Simulation summary

a-Si0.663C0.337:H (11 at.% H, ρ = 2.535 g/cm³) by r2SCAN+rVV10 (remark: a learned potential made the glass) => vibrational entropy at 300 K 1.54 k_B per atom, zero-point energy 104 meV per atom
barium bismuthate (BaBiO3) (Imma) by r²SCAN => energy above the convex hull 13 meV per atom, E_coh 4.55 eV atom⁻¹, electronic density of states at the Fermi level N(E_F) 0.18 per eV per atom, Sommerfeld parameter γ from the bare DOS at E_F 2.05 mJ/(mol K²), density ρ 7.90 g/cm3, ΔH_f (incl. SOC) -1.885 eV atom⁻¹ [lab value: BaBiO3 (orthorhombic): density = 7.88 g/cm³]
ordered Ga0.25Al0.75Sb (I-42m) by PBEsol => wavenumber of the lowest-lying optical phonon at the Brillouin zone centre (negative if imaginary) 57.89 1/cm, mean linear expansion coefficient α at 300 K 3.952 ×10⁻⁶ K⁻¹, average Grüneisen parameter at 300 K 0.482, heat capacity at constant pressure (300 K) 46.14 J/(mol K), entropy (298.15 K) 69.74 J/(mol K)
FeNi2Te4 (C2/m) by PBEsol+DMFT => Sommerfeld coefficient 19.908 mJ/(mol K²)
Sc2V3Ge4 (P21/c) by r²SCAN => energy above the convex hull 0.0 meV per atom, E_coh 4.86 eV atom⁻¹, electronic density of states at the Fermi level N(E_F) 0.36 per eV per atom, Sommerfeld parameter γ from the bare DOS at E_F 7.65 mJ/(mol K²), density ρ 6.15 g/cm3
Sr6InSi2 (Immm) by r²SCAN => energy above the convex hull 54 meV per atom, E_coh 2.90 eV atom⁻¹, electronic density of states at the Fermi level N(E_F) 0.65 per eV per atom, Sommerfeld parameter γ from the bare DOS at E_F 13.68 mJ/(mol K²), density ρ 3.52 g/cm3
CaCo2CP (Cmcm) by r²SCAN => energy above the convex hull 120 meV per atom, E_coh 4.94 eV atom⁻¹, electronic density of states at the Fermi level N(E_F) 0.32 per eV per atom, Sommerfeld parameter γ from the bare DOS at E_F 3.80 mJ/(mol K²), density ρ 5.35 g/cm3
LaMgNiAl (Amm2) by r²SCAN => energy above the convex hull 34 meV per atom, E_coh 3.87 eV atom⁻¹, electronic density of states at the Fermi level N(E_F) 0.43 per eV per atom, Sommerfeld parameter γ from the bare DOS at E_F 4.08 mJ/(mol K²), density ρ 5.05 g/cm3
TiPd2Pt5 (Pbam) by r²SCAN => energy above the convex hull 33 meV per atom, E_coh 5.64 eV atom⁻¹, electronic density of states at the Fermi level N(E_F) 0.82 per eV per atom, Sommerfeld parameter γ from the bare DOS at E_F 15.44 mJ/(mol K²), density ρ 17 g/cm3, ΔH_f (incl. SOC) -0.461 eV atom⁻¹
Mn3Al (P63/mmc) by PBEsol+DMFT (remark: not the ground state) => Sommerfeld coefficient 63.96 mJ/(mol K²)
amorphous Fe66B24Ta10 by r²SCAN (remark: a learned potential made the glass) => vibrational entropy at 300 K 3.02 k_B per atom, zero-point energy 50.5 meV per atom
AuSbO3 (C2/m) by r²SCAN => energy above the convex hull 40 meV per atom, E_coh 3.87 eV atom⁻¹, electronic density of states at the Fermi level N(E_F) 0.03 per eV per atom, Sommerfeld parameter γ from the bare DOS at E_F 0.35 mJ/(mol K²), density ρ 7.87 g/cm3, ΔH_f (incl. SOC) -0.958 eV atom⁻¹
Sr2MgNi2 (Immm) by r²SCAN => energy above the convex hull 141 meV per atom, E_coh 2.88 eV atom⁻¹, electronic density of states at the Fermi level N(E_F) 0.53 per eV per atom, Sommerfeld parameter γ from the bare DOS at E_F 6.30 mJ/(mol K²), density ρ 4.37 g/cm3
TiMnGaC (P63mc) by PBEsol+DMFT => Sommerfeld coefficient 7.584 mJ/(mol K²)
PaNp5S6 (C2/m) by r²SCAN => energy above the convex hull 2 meV per atom, E_coh 5.84 eV atom⁻¹, electronic density of states at the Fermi level N(E_F) 0.61 per eV per atom, Sommerfeld parameter γ from the bare DOS at E_F 17.3 mJ/(mol K²), density ρ 10.05 g/cm3, ΔH_f (incl. SOC) -1.949 eV atom⁻¹
K3SmU2S6 (C2/m) by r2SCAN+rVV10 => energy above the convex hull 1 meV per atom, electronic density of states at the Fermi level N(E_F) 0.06 per eV per atom, Sommerfeld parameter γ from the bare DOS at E_F 1.8 mJ/(mol K²), density ρ 4.82 g/cm3, μ_net without 4f moments 6 μB per formula unit, ΔH_f (incl. SOC) -1.888 eV atom⁻¹
La4AgSe2S (P2/m) by r2SCAN+rVV10 => energy above the convex hull 67 meV per atom, E_coh 5.32 eV atom⁻¹, electronic density of states at the Fermi level N(E_F) 0.76 per eV per atom, Sommerfeld parameter γ from the bare DOS at E_F 14.32 mJ/(mol K²), density ρ 6.32 g/cm3
MoCrPd6 (P4/mmm) by r²SCAN => energy above the convex hull 21 meV per atom, E_coh 4.32 eV atom⁻¹, electronic density of states at the Fermi level N(E_F) 0.41 per eV per atom, Sommerfeld parameter γ from the bare DOS at E_F 7.68 mJ/(mol K²), density ρ 10.99 g/cm3
HfPd2 (I4/mmm) by r2SCAN, harmonic, at constant volume => r2SCAN harmonic phonon heat capacity at 298 K 72.6 J/(mol K)
iron monostannide (FeSn) (Cmmm) by PBEsol+DMFT => Sommerfeld coefficient 64.96 mJ/(mol K²)
infinite-layer LaNiO2 by PBEsol+DMFT => Sommerfeld coefficient 30.736 mJ/(mol K²)
Mn5Ni8Sn3 (R-3m) by r²SCAN => energy above the convex hull 22 meV per atom, E_coh 4.19 eV atom⁻¹, electronic density of states at the Fermi level N(E_F) 0.56 per eV per atom, Sommerfeld parameter γ from the bare DOS at E_F 21.1 mJ/(mol K²), density ρ 8.55 g/cm3, ΔH_f (incl. SOC) -0.238 eV atom⁻¹
InAlO3 (R3c) by r²SCAN => wavenumber of the lowest-lying optical phonon at the Brillouin zone centre (negative if imaginary) 150.4 1/cm, mean linear expansion coefficient α at 300 K 5.359 ×10⁻⁶ K⁻¹, average Grüneisen parameter at 300 K 1.008, heat capacity at constant pressure (300 K) 90.40 J/(mol K), entropy (298.15 K) 77.10 J/(mol K)
La2RuAu (Amm2) by r²SCAN => energy above the convex hull 3 meV per atom, E_coh 4.97 eV atom⁻¹, electronic density of states at the Fermi level N(E_F) 0.49 per eV per atom, Sommerfeld parameter γ from the bare DOS at E_F 4.60 mJ/(mol K²), density ρ 9.30 g/cm3, ΔH_f (incl. SOC) -0.581 eV atom⁻¹